Calculated properties

Compound; Symmetry; Method; Result
CsMgBeI5; P1, No. 1; PBEsol; cell volume (Z = 1) 323.6 Å³
hafnium mononitride; P63/mmc, No. 194; PBEsol; "volume of the conventional unit cell 45.34 Å³; number of formula units Z 2"
Sr3SeTe2; Immm, No. 71; SevenNet-l3i5 (machine-learned potential); conventional cell volume (Z = 2) 430.2 Å³
InAu5Al; P4/mmm; r2SCAN+SOC; "unit cell volume 127.6 Å³; number of atoms in the cell 7"
ordered PbS0.5Se0.5; Pmn21, No. 31; PBEsol; "conventional cell volume 216.9 Å³; number of atoms in the cell 8; volume per atom 27.11 Å³"
LaPb; I41/amd, No. 141; PET-OMat-S (machine-learned potential); "conventional cell volume 259.9 Å³; number of formula units Z 4"
Hf4GeSi; I422, No. 97; r²SCAN; "unit cell volume 226.4 Å³; number of formula units Z 2"
YCuGeS3; P21/m, No. 11; SG4; "cell volume V 237.2 Å³; number of formula units Z 2"
magnesia; Fm-3m, No. 225; PBEsol, at 300 K with vibrations, on the crystal relaxed again in that; "volume of the conventional unit cell 76.16 Å³; number of atoms in the cell 8; volume per atom 9.520 Å³"
PdSb4; P21/c, No. 14; r2SCAN+rVV10; volume of the conventional unit cell (10 atoms) 263.1 Å³
KAlSeTe; I212121, No. 24; r²SCAN; unit cell volume (Z = 4) 523.2 Å³
MoNi2P2; P-3m1; PBEsol; "unit cell volume 63.99 Å³; number of atoms in the cell 5"
NaLiAlF5; C2/c, No. 15; r²SCAN; "conventional cell volume 363.2 Å³; number of formula units Z 4"
SrScAlSe4; P4/nbm, No. 125; HSE06; "unit cell volume 403.1 Å³; number of atoms in the cell 14; volume per atom 28.79 Å³"
ordered CoGe0.4Si0.6; P4/mmm, No. 123; PBEsol; "conventional cell volume 110.5 Å³; number of atoms in the cell 10"
Pt2GeSi; Pmc21; PBE; "volume of the conventional unit cell 129.3 Å³; number of atoms in the cell 8"
φ-AgIn2; -; PBEsol; "cell volume 261.2 Å³; number of atoms in the cell 12"
scandium monotelluride; P63/mmc, No. 194; PBEsol; "unit-cell volume 195.3 Å³; number of atoms in the cell 8"
In2O; P-3m1; r2SCAN+U; unit cell volume (3 atoms) 61.71 Å³
LaPd2Au; P4/mmm; LDA; "volume of the conventional unit cell 73.59 Å³; number of atoms in the cell 4"
CaTh2Cu3Si3; P-6m2, No. 187; r²SCAN; unit cell volume (Z = 1) 180.5 Å³
CaZr3N4; Pm-3m, No. 221; r²SCAN; "conventional cell volume (Z = 1) 99.20 Å³; volume per atom 12.40 Å³"
CsCoO2; Cmce; r2SCAN+U; unit cell volume (Z = 8) 618.9 Å³
HfTe; P-6m2; PBEsol; "conventional cell volume (2 atoms) 45.36 Å³; volume per atom 22.68 Å³"
Ta4OsFe2Ir; R-3m, No. 166; r²SCAN; conventional cell volume (hexagonal axes, Z = 3) 370.3 Å³
ordered In0.5Ga0.5P0.75Sb0.25; Pm, No. 6; PBEsol; "unit cell volume 196.0 Å³; number of atoms in the cell 8; volume per atom 24.50 Å³"
La2MgFeC; P4/mmm, No. 123; r²SCAN; cell volume V (5 atoms) 113.7 Å³
Tl2CO3·H2O; C2, No. 5; r²SCAN; "volume of the unit cell (Z = 2) 257.0 Å³; volume per atom 14.28 Å³"
VTa2Nb2; P-1, No. 2; PBEsol; "unit cell volume 83.67 Å³; number of formula units Z 1"
NbTiMoS6; P3m1, No. 156; rVV10; "unit cell volume (9 atoms) 173.5 Å³; volume per atom 19.27 Å³"
Au2ReCl6; P2/c; r2SCAN+rVV10; cell volume V (18 atoms) 439.4 Å³
Mn12Al14Pb3; P4/mmm, No. 123; r²SCAN; "unit cell volume 468.6 Å³; number of atoms in the cell 29"